Computed values

* CsCl-type iron monoaluminide: hybrid DFT (HSE06) enthalpy of formation -0.17 eV/atom [experiment: formation enthalpy -12.2 kcal/mol (B2)]
* Sr2GeO4 [Fddd], holes: HSE06 + spin-orbit coupling maximum power factor divided by relaxation time at 300 K 18 ×10¹⁰ W/(m K² s), maximum power factor divided by relaxation time at 600 K 21 ×10¹⁰ W/(m K² s), maximum power factor divided by relaxation time at 900 K 22 ×10¹⁰ W/(m K² s)
* KNa₄CuO₂Se [P4/mmm], +3% strain along [001], no Poisson relaxation: DFT (LDA) strain-induced change in total energy 5.440 meV/atom, σ (uniaxial, tension positive) 2.731 GPa
* HfPt3S8 [P-3m1]: HSE06+D3(BJ) calculated lowest direct bandgap 1.584 eV
* Na₂O(111) [Fm3̄m]/Na₂HgO₂(001) [I4/mmm]: r2SCAN+rVV10 work of interfacial separation 0.551 J/m², shortest interfacial contact distance 2.31 angstrom, interfacial dipole energy -0.169 eV
* V₅AlC₂ [Immm]: DFT (r2SCAN) G-modulus 106 GPa, E-modulus 274 GPa
* BaYGa2 [P4/mmm]: DFT (r2SCAN) unscreened intraband plasma energy 4.49 eV, smallest eigenvalue of the unscreened plasma frequency tensor 3.19 eV, lowest plasmon excitation energy 10.71 eV, localized surface plasmon resonance quality factor −ε_1/ε_2 at 633 nm 0.10, solar absorptivity of the opaque material 43 %, visible light transmittance of a 10 nm film 23 %
* Ca2InSn2 [P4/mbm]: DFT (r2SCAN) N(E_F) 0.44 per eV per atom